First-principles data

- ordered In0.75Ga0.25Se (Cm, monoclinic), atomically thin sheet, number of layers: 1: r²SCAN+rVV10 (remark: doubtful) VBM depth below vacuum 6.13 eV
- Sb3GaS3Se3 (R3, rhombohedral): PBEsol lowest optical phonon frequency at Γ (imaginary shown as negative) 38.50 1/cm
- Pb2ZnNpO6 (P21/c): r²SCAN+U occupation n_6d per Np atom 1.7, occupied Np 6d band center relative to the valence band maximum -4.31 eV, occupation n_5f per Np atom 3.6, occupied Np 5f band center relative to the valence band maximum -1.83 eV, occupation n_2p per O atom 4.8, occupied O 2p band center relative to the valence band maximum -2.60 eV
- Sc2SnTe4 (C2/m, monoclinic), at a temperature of 300 K: r²SCAN+rVV10 lattice component of thermal conductivity (κ_l) 1.4 W m⁻¹ K⁻¹, lattice thermal conductivity κ_l in the absence of isotopic disorder 1.4 W m⁻¹ K⁻¹, lattice thermal conductivity including grain-boundary scattering (100 nm grains) 1.1 W m⁻¹ K⁻¹, thermal diffusivity of the lattice 1.1 mm²/s, isochoric heat capacity per unit volume 1.26 MJ/(m³ K), heat-capacity-weighted phonon–phonon linewidth in per cent of frequency 2.9
- Rb2UPu2S6 (C2/m, monoclinic): r²SCAN+rVV10 atomic volume 30.6 Å³ per atom
- Eu(OH)Br·2H2O (P4/nmm, tetragonal): r²SCAN+rVV10 theoretical minimum direct band gap 1.18 eV
- Ca2Sb2O7 (calcium pyroantimonate) (Fd-3m, cubic), hole carriers: r²SCAN with spin–orbit coupling (remark: The undoped crystal's own electrons and holes change the coefficient by 10 μV/K or more up to 10¹⁹ per cm³ at 600 K and up to 10²⁰ at 900 K, and the second set's often at heavier doping and lower temperature too. Those values, of which some even have their sign reversed, hang on the gap, and on giving electrons and holes the same relaxation time. r2SCAN usually makes a gap too narrow. HSE06 gives these bands a gap of 1.44 eV) S at carrier concentration 1e+18 cm⁻³ and T = 300 K 742 uV/K, S at carrier concentration 1e+19 cm⁻³ and T = 300 K 543 uV/K, S at carrier concentration 1e+20 cm⁻³ and T = 300 K 347 uV/K, S at carrier concentration 1e+21 cm⁻³ and T = 300 K 165 uV/K
- low-temperature Ni3Sn2, (101) facet, Sn termination above 2 Ni: r²SCAN change in distance of the outermost Sn atoms from the slab midplane on relaxation 0.01 Å
- La6CO2N2 (C2/m, monoclinic): r²SCAN plasma frequency ω_p 3.55 eV, rms band velocity at the Fermi level 5.12 ×10⁵ m/s, ρ_0 × λ 20.6 ×10⁻¹⁶ Ω m², minimum plasma energy ħω_p 3.17 eV, max. plasma freq. 3.77 eV, best-axis ρλ 18.8 ×10⁻¹⁶ Ω m²
- Ba3CaAm2O9 (P-3m1, trigonal): r²SCAN electron density-of-states effective mass 11 m₀, electron effective density of states (Nc) at 300 K 9.7e+20 per cm³, CB1–CB2 separation within the CBM spin channel 0.03 eV, hole effective mass 3.7 m₀, valence-band density-of-states effective mass 3.8 m₀, hole effective density of states (Nv) at 300 K 1.9e+20 per cm³
- Mg2IrAu (P4/mmm, tetragonal): r²SCAN hyperbolic spectral bandwidth Δ(ħω) 0.00 eV, average interband contribution to Im(ε) in the 800–2500 nm range 32
- VMo4S4Se6 (P3m1, trigonal): rev-vdW-DF2 D_calc 6.011 g/cm³, nearest-neighbor distance averaged over all atoms 2.481 Å, lattice constant a 3.240 Å, lattice parameter c 31.50 Å, mean Mo-site bond distance (CN = 6) 2.524 Å